At the r²SCAN level, YAuZn₂Al (Imm2) shows an unscreened plasma frequency of 5.88 eV, an rms band velocity at the Fermi level of 7.54 ×10⁵ m/s, a bulk resistivity × electron mean free path of 11.1 ×10⁻¹⁶ Ω m², a minimum plasma frequency of 5.41 eV, a highest plasma frequency ωp in any direction of 6.17 eV and a resistivity–mean free path product along the best axis of 10.0 ×10⁻¹⁶ Ω m².

According to r²SCAN, Sc2PdSi3 (Fmmm) has a DOS at the Fermi level of 0.45 per eV per atom.